Computed values

formula & space group & functional & result \\
\hline
AlGa$_2$N$_3$ & P3m1, #156 & PBE & conventional cell volume (Z = 2) 136.6 Å³ \\
orthoferrite SmFeO3 & Pnma & BEEF-vdW & cell volume V (Z = 4) 240.8 Å³ \\